Simulation summary

When rock-salt HfC (Fm-3m) is calculated with DFT-PBE, the conventional cell volume (8 atoms) is 98.62 Å³. We ran vdW-DF2 on η-AuSn$_{4}$ (Ccce) and found that its conventional cell volume is 608.2 Å³ and its number of atoms in the cell is 20. We ran PET-OMAD-S (machine-learned potential) on AgMgPdSn (F$\bar{4}$3m) and found that its conventional cell volume (Z = 4) is 278.8 Å³ and its volume per atom is 17.43 Å³. We ran DFT (LDA) on MoReS$_{2}$Te$_{2}$ (P$\bar{6}$m2) and found that its conventional cell volume (Z = 1) is 118.1 Å³. When RbTaI$_{6}$ (C2/m) is calculated with PET-OMat-S+D3(BJ) (machine-learned potential), the conventional cell volume (16 atoms) is 662.9 Å³ and the volume per atom is 41.43 Å³. When WAl$_{5}$ (R32) is calculated with TM, the conventional cell volume (hexagonal axes) is 269.8 Å³ and the number of atoms in the cell is 18. We ran r2SCAN+D3(BJ) on HgZn$_{3}$TeS$_{3}$ (Cm) and found that its conventional cell volume is 365.5 Å³ and its number of formula units Z is 2. When CdSnO$_{2}$ (I4mm) is calculated with PBE+D3(BJ), the conventional cell volume (8 atoms) is 151.1 Å³. We ran DFT-HSE06 on Pd$_{4}$Ge (P2/m) and found that its conventional cell volume (5 atoms) is 78.93 Å³. When 3R-silver indium oxide is calculated with r2SCAN+rVV10, the conventional cell volume (hexagonal axes) is 175.7 Å³, the number of atoms in the cell is 12 and the volume per atom is 14.65 Å³. When MgCdSSe (Pmm2) is calculated with PET-OMat-S (machine-learned potential), the conventional cell volume is 105.6 Å³ and the number of atoms in the cell is 4. When CaMgPt$_{2}$Al (I$\bar{4}$m2) is calculated with DFT-PBEsol, the conventional cell volume (10 atoms) is 192.0 Å³.